Computed values

- Lu₃Ge₂Si₂ in Immm, no. 71: DFT-r2SCAN bulk modulus 92 GPa
- Rb2MgHF3 in Immm: DFT-HSE06 formation energy -2.5 eV/atom
- YbAuIn₂ in Cmcm, no. 63: DFT-r2SCAN elastic constant (C44) 41.7 GPa, elastic constant (C55) 55.9 GPa, elastic constant (C66) 26.5 GPa
- Ca2Ga5Ge in Cmcm: DFT-r2SCAN states at the Fermi level 0.27 per eV per atom